{"formula": "Ca3Al5", "sg": "P63/mmc", "xc": "r2SCAN", "λ_dip (reflectance) [nm]": 660, "R at the reflectance dip [%]": 54}
{"formula": "SrIrGa", "sg": "P4/nmm", "xc": "r2SCAN", "λ_dip (reflectance) [nm]": 450, "R at the reflectance dip [%]": 37}
{"formula": "tetragonal YNb2Ga2", "sg": "I4/mmm", "xc": "r2SCAN", "λ_dip (reflectance) [nm]": 670, "R at the reflectance dip [%]": 40}
{"formula": "orthorhombic SrAuAl2", "sg": "Cmcm", "xc": "r2SCAN", "λ_dip (reflectance) [nm]": 580, "R at the reflectance dip [%]": 47}
{"formula": "trigonal YAgAu2Ga2", "sg": "P-3m1", "xc": "r2SCAN", "λ_dip (reflectance) [nm]": 400, "R at the reflectance dip [%]": 42}
{"formula": "triclinic Ti5Mo", "sg": "P-1", "xc": "r2SCAN", "λ_dip (reflectance) [nm]": 450, "R at the reflectance dip [%]": 53}
{"formula": "tetragonal ThAsTe", "sg": "P4/nmm", "xc": "r²SCAN+rVV10", "λ_dip (reflectance) [nm]": 720, "R at the reflectance dip [%]": 27}
{"formula": "Ca2RhP", "sg": "Amm2", "xc": "r2SCAN", "λ_dip (reflectance) [nm]": 460, "R at the reflectance dip [%]": 39}
{"formula": "tetragonal LaAuAl5", "sg": "P4/mmm", "xc": "r2SCAN", "λ_dip (reflectance) [nm]": 610, "R at the reflectance dip [%]": 56}
{"formula": "orthorhombic Y2Ag5Zn5", "sg": "Pmmm", "xc": "r2SCAN", "λ_dip (reflectance) [nm]": 420, "R at the reflectance dip [%]": 37}
{"formula": "Cs2RbCdF6", "sg": "Fm-3m", "xc": "r2SCAN", "λ_dip (reflectance) [nm]": 740, "R at the reflectance dip [%]": 2}
{"formula": "hexagonal LaPdP", "sg": "P6_3/mmc", "xc": "r2SCAN", "λ_dip (reflectance) [nm]": 420, "R at the reflectance dip [%]": 37}